Computed values

1. SnY₃C (space group Pm3̄m, No. 221): r²SCAN phonon-limited resistivity at 300 K 34 μΩ cm